Simulation summary

Calculations on n-type carriers in Na3H5Se4O16 (P-1) with r2SCAN with spin–orbit coupling yield an absolute Seebeck coefficient S(T = 900 K) at doping level N = 1e+18 cm⁻³ of -580 uV/K, an absolute Seebeck coefficient S(T = 900 K) at doping level N = 1e+19 cm⁻³ of -383 uV/K, an absolute Seebeck coefficient S(T = 900 K) at doping level N = 1e+20 cm⁻³ of -195 uV/K and an absolute Seebeck coefficient S(T = 900 K) at doping level N = 1e+21 cm⁻³ of -53 uV/K.

With r2SCAN with spin–orbit coupling, we obtain for hole transport in TaTe4 (tantalum telluride) (P4/mcc) (remark: The undoped crystal's own electrons and holes change the coefficient by 10 μV/K or more up to 10²¹ per cm³ at 300 K, up to 10²¹ at 600 K and up to 10²¹ at 900 K, and the second set's often at heavier doping and lower temperature too. Those values, of which some even have their sign reversed, hang on the overlap, and on giving electrons and holes the same relaxation time. r2SCAN can close a real gap. HSE06 gives these bands no gap) an absolute Seebeck coefficient S(T = 900 K) at doping level N = 1e+18 cm⁻³ of -13 uV/K, an absolute Seebeck coefficient S(T = 900 K) at doping level N = 1e+19 cm⁻³ of -13 uV/K, an absolute Seebeck coefficient S(T = 900 K) at doping level N = 1e+20 cm⁻³ of -13 uV/K and an absolute Seebeck coefficient S(T = 900 K) at doping level N = 1e+21 cm⁻³ of -17 uV/K.

Calculations on n-type carriers in SnTaNbO6 (tin tantalum niobium oxide) (Cm) with HSE06 with spin–orbit coupling yield an absolute Seebeck coefficient S(T = 900 K) at doping level N = 1e+18 cm⁻³ of -707 uV/K, an absolute Seebeck coefficient S(T = 900 K) at doping level N = 1e+19 cm⁻³ of -509 uV/K, an absolute Seebeck coefficient S(T = 900 K) at doping level N = 1e+20 cm⁻³ of -314 uV/K and an absolute Seebeck coefficient S(T = 900 K) at doping level N = 1e+21 cm⁻³ of -137 uV/K.

With HSE06 with spin–orbit coupling, we obtain for hole transport in CsAgBr2 (cesium silver bromide) (Cmcm) an absolute Seebeck coefficient S(T = 900 K) at doping level N = 1e+18 cm⁻³ of 749 uV/K, an absolute Seebeck coefficient S(T = 900 K) at doping level N = 1e+19 cm⁻³ of 550 uV/K, an absolute Seebeck coefficient S(T = 900 K) at doping level N = 1e+20 cm⁻³ of 352 uV/K and an absolute Seebeck coefficient S(T = 900 K) at doping level N = 1e+21 cm⁻³ of 154 uV/K.

With HSE06 with spin–orbit coupling, we obtain for n-type carriers in RhAsO4 (I41md) an absolute Seebeck coefficient S(T = 900 K) at doping level N = 1e+18 cm⁻³ of -571 uV/K, an absolute Seebeck coefficient S(T = 900 K) at doping level N = 1e+19 cm⁻³ of -374 uV/K and an absolute Seebeck coefficient S(T = 900 K) at doping level N = 1e+20 cm⁻³ of -186 uV/K.

Calculations on electrons in MgHgSi2P4 (I-4) with r2SCAN with spin–orbit coupling yield an absolute Seebeck coefficient S(T = 900 K) at doping level N = 1e+18 cm⁻³ of -639 uV/K, an absolute Seebeck coefficient S(T = 900 K) at doping level N = 1e+19 cm⁻³ of -443 uV/K, an absolute Seebeck coefficient S(T = 900 K) at doping level N = 1e+20 cm⁻³ of -263 uV/K and an absolute Seebeck coefficient S(T = 900 K) at doping level N = 1e+21 cm⁻³ of -120 uV/K.

With HSE06 with spin–orbit coupling, we obtain for hole transport in intermetallic HfAuGa (P-6m2) an absolute Seebeck coefficient S(T = 900 K) at doping level N = 1e+18 cm⁻³ of -14 uV/K, an absolute Seebeck coefficient S(T = 900 K) at doping level N = 1e+19 cm⁻³ of -14 uV/K, an absolute Seebeck coefficient S(T = 900 K) at doping level N = 1e+20 cm⁻³ of -12 uV/K and an absolute Seebeck coefficient S(T = 900 K) at doping level N = 1e+21 cm⁻³ of 6 uV/K.

With r2SCAN with spin–orbit coupling, we obtain for hole transport in β-AgMgSb (P4/nmm) (remark: The undoped crystal's own electrons and holes change the coefficient by 10 μV/K or more up to 10²¹ per cm³ at 300 K, up to 10²¹ at 600 K and up to 10²¹ at 900 K, and the second set's often at heavier doping and lower temperature too. Those values hang on the overlap, and on giving electrons and holes the same relaxation time. r2SCAN can close a real gap. HSE06 gives these bands no gap) an absolute Seebeck coefficient S(T = 900 K) at doping level N = 1e+18 cm⁻³ of 15 uV/K, an absolute Seebeck coefficient S(T = 900 K) at doping level N = 1e+19 cm⁻³ of 15 uV/K, an absolute Seebeck coefficient S(T = 900 K) at doping level N = 1e+20 cm⁻³ of 18 uV/K and an absolute Seebeck coefficient S(T = 900 K) at doping level N = 1e+21 cm⁻³ of 32 uV/K.

Calculations on hole transport in intermetallic CaZnPb (P63mc) with HSE06 with spin–orbit coupling yield an absolute Seebeck coefficient S(T = 900 K) at doping level N = 1e+18 cm⁻³ of -55 uV/K, an absolute Seebeck coefficient S(T = 900 K) at doping level N = 1e+19 cm⁻³ of -55 uV/K, an absolute Seebeck coefficient S(T = 900 K) at doping level N = 1e+20 cm⁻³ of -50 uV/K and an absolute Seebeck coefficient S(T = 900 K) at doping level N = 1e+21 cm⁻³ of 26 uV/K.

With r2SCAN with spin–orbit coupling, we obtain for holes in Ba2Ti6O11N2 (Cm) an absolute Seebeck coefficient S(T = 900 K) at doping level N = 1e+18 cm⁻³ of 755 uV/K, an absolute Seebeck coefficient S(T = 900 K) at doping level N = 1e+19 cm⁻³ of 557 uV/K, an absolute Seebeck coefficient S(T = 900 K) at doping level N = 1e+20 cm⁻³ of 358 uV/K and an absolute Seebeck coefficient S(T = 900 K) at doping level N = 1e+21 cm⁻³ of 154 uV/K.

With HSE06 with spin–orbit coupling, we obtain for holes in GaSnF5 (C2/c) an absolute Seebeck coefficient S(T = 900 K) at doping level N = 1e+18 cm⁻³ of 825 uV/K, an absolute Seebeck coefficient S(T = 900 K) at doping level N = 1e+19 cm⁻³ of 627 uV/K, an absolute Seebeck coefficient S(T = 900 K) at doping level N = 1e+20 cm⁻³ of 428 uV/K and an absolute Seebeck coefficient S(T = 900 K) at doping level N = 1e+21 cm⁻³ of 226 uV/K.

Calculations on holes in Ca3ZnO4 (Cmmm) with r2SCAN with spin–orbit coupling yield an absolute Seebeck coefficient S(T = 900 K) at doping level N = 1e+18 cm⁻³ of 886 uV/K, an absolute Seebeck coefficient S(T = 900 K) at doping level N = 1e+19 cm⁻³ of 688 uV/K, an absolute Seebeck coefficient S(T = 900 K) at doping level N = 1e+20 cm⁻³ of 490 uV/K and an absolute Seebeck coefficient S(T = 900 K) at doping level N = 1e+21 cm⁻³ of 295 uV/K.

With HSE06 with spin–orbit coupling, we obtain for hole transport in GaBa2GeN (P21/m) an absolute Seebeck coefficient S(T = 900 K) at doping level N = 1e+18 cm⁻³ of 110 uV/K, an absolute Seebeck coefficient S(T = 900 K) at doping level N = 1e+19 cm⁻³ of 202 uV/K, an absolute Seebeck coefficient S(T = 900 K) at doping level N = 1e+20 cm⁻³ of 207 uV/K and an absolute Seebeck coefficient S(T = 900 K) at doping level N = 1e+21 cm⁻³ of 77 uV/K.

Calculations on n-type carriers in SrAl2Si2 (strontium aluminum silicide) (P-3m1) with HSE06 with spin–orbit coupling yield an absolute Seebeck coefficient S(T = 900 K) at doping level N = 1e+18 cm⁻³ of -67 uV/K, an absolute Seebeck coefficient S(T = 900 K) at doping level N = 1e+19 cm⁻³ of -71 uV/K, an absolute Seebeck coefficient S(T = 900 K) at doping level N = 1e+20 cm⁻³ of -104 uV/K and an absolute Seebeck coefficient S(T = 900 K) at doping level N = 1e+21 cm⁻³ of -76 uV/K.

With HSE06 with spin–orbit coupling, we obtain for electrons in BaLa2O4 (Fd-3m) an absolute Seebeck coefficient S(T = 900 K) at doping level N = 1e+18 cm⁻³ of -575 uV/K, an absolute Seebeck coefficient S(T = 900 K) at doping level N = 1e+19 cm⁻³ of -379 uV/K, an absolute Seebeck coefficient S(T = 900 K) at doping level N = 1e+20 cm⁻³ of -204 uV/K and an absolute Seebeck coefficient S(T = 900 K) at doping level N = 1e+21 cm⁻³ of -108 uV/K.

With r2SCAN with spin–orbit coupling, we obtain for hole transport in SrCl2·6H2O (P321) an absolute Seebeck coefficient S(T = 900 K) at doping level N = 1e+18 cm⁻³ of 795 uV/K, an absolute Seebeck coefficient S(T = 900 K) at doping level N = 1e+19 cm⁻³ of 596 uV/K, an absolute Seebeck coefficient S(T = 900 K) at doping level N = 1e+20 cm⁻³ of 398 uV/K and an absolute Seebeck coefficient S(T = 900 K) at doping level N = 1e+21 cm⁻³ of 200 uV/K.

With r2SCAN with spin–orbit coupling, we obtain for hole transport in cristobalite-type BAsO4 an absolute Seebeck coefficient S(T = 900 K) at doping level N = 1e+18 cm⁻³ of 899 uV/K, an absolute Seebeck coefficient S(T = 900 K) at doping level N = 1e+19 cm⁻³ of 701 uV/K, an absolute Seebeck coefficient S(T = 900 K) at doping level N = 1e+20 cm⁻³ of 502 uV/K and an absolute Seebeck coefficient S(T = 900 K) at doping level N = 1e+21 cm⁻³ of 305 uV/K.

With r2SCAN with spin–orbit coupling, we obtain for hole transport in intermetallic Ba5Sn3 (I4/mcm) (remark: The undoped crystal's own electrons and holes change the coefficient by 10 μV/K or more up to 10²⁰ per cm³ at 300 K, up to 10²⁰ at 600 K and up to 10²¹ at 900 K, and the second set's often at heavier doping and lower temperature too. Those values hang on the overlap, and on giving electrons and holes the same relaxation time. r2SCAN can close a real gap. HSE06 gives these bands no gap) an absolute Seebeck coefficient S(T = 900 K) at doping level N = 1e+18 cm⁻³ of 29 uV/K, an absolute Seebeck coefficient S(T = 900 K) at doping level N = 1e+19 cm⁻³ of 29 uV/K, an absolute Seebeck coefficient S(T = 900 K) at doping level N = 1e+20 cm⁻³ of 34 uV/K and an absolute Seebeck coefficient S(T = 900 K) at doping level N = 1e+21 cm⁻³ of 31 uV/K.

Calculations on n-type carriers in Ga2SrSe2S2 (Cccm) with HSE06 with spin–orbit coupling yield an absolute Seebeck coefficient S(T = 900 K) at doping level N = 1e+18 cm⁻³ of -587 uV/K, an absolute Seebeck coefficient S(T = 900 K) at doping level N = 1e+19 cm⁻³ of -392 uV/K, an absolute Seebeck coefficient S(T = 900 K) at doping level N = 1e+20 cm⁻³ of -216 uV/K and an absolute Seebeck coefficient S(T = 900 K) at doping level N = 1e+21 cm⁻³ of -87 uV/K.

With r2SCAN with spin–orbit coupling, we obtain for n-type carriers in Ga4SnO8 (gallium tin oxide) (C2/m) an absolute Seebeck coefficient S(T = 900 K) at doping level N = 1e+18 cm⁻³ of -473 uV/K, an absolute Seebeck coefficient S(T = 900 K) at doping level N = 1e+19 cm⁻³ of -279 uV/K and an absolute Seebeck coefficient S(T = 900 K) at doping level N = 1e+20 cm⁻³ of -111 uV/K.

Calculations on holes in La6MgSn2S14 (P3) with r2SCAN with spin–orbit coupling yield an absolute Seebeck coefficient S(T = 900 K) at doping level N = 1e+18 cm⁻³ of 684 uV/K, an absolute Seebeck coefficient S(T = 900 K) at doping level N = 1e+19 cm⁻³ of 487 uV/K, an absolute Seebeck coefficient S(T = 900 K) at doping level N = 1e+20 cm⁻³ of 294 uV/K and an absolute Seebeck coefficient S(T = 900 K) at doping level N = 1e+21 cm⁻³ of 131 uV/K.

With HSE06 with spin–orbit coupling, we obtain for holes in β-RuP4 (P-1) an absolute Seebeck coefficient S(T = 900 K) at doping level N = 1e+18 cm⁻³ of 738 uV/K, an absolute Seebeck coefficient S(T = 900 K) at doping level N = 1e+19 cm⁻³ of 540 uV/K, an absolute Seebeck coefficient S(T = 900 K) at doping level N = 1e+20 cm⁻³ of 343 uV/K and an absolute Seebeck coefficient S(T = 900 K) at doping level N = 1e+21 cm⁻³ of 153 uV/K.

Calculations on holes in TlNdS2 (R-3m) with r2SCAN with spin–orbit coupling yield an absolute Seebeck coefficient S(T = 900 K) at doping level N = 1e+18 cm⁻³ of 520 uV/K, an absolute Seebeck coefficient S(T = 900 K) at doping level N = 1e+19 cm⁻³ of 324 uV/K and an absolute Seebeck coefficient S(T = 900 K) at doping level N = 1e+20 cm⁻³ of 151 uV/K.

Calculations on electrons in Zr2Pd2AlSb (I-42d) with r2SCAN with spin–orbit coupling (remark: The undoped crystal's own electrons and holes change the coefficient by 10 μV/K or more up to 10¹⁸ per cm³ at 600 K and up to 10¹⁹ at 900 K, and the second set's often at heavier doping and lower temperature too. Those values hang on the gap, and on giving electrons and holes the same relaxation time. HSE06 gives these bands a gap of 0.79 eV) yield an absolute Seebeck coefficient S(T = 900 K) at doping level N = 1e+18 cm⁻³ of -261 uV/K, an absolute Seebeck coefficient S(T = 900 K) at doping level N = 1e+19 cm⁻³ of -363 uV/K, an absolute Seebeck coefficient S(T = 900 K) at doping level N = 1e+20 cm⁻³ of -305 uV/K and an absolute Seebeck coefficient S(T = 900 K) at doping level N = 1e+21 cm⁻³ of -131 uV/K.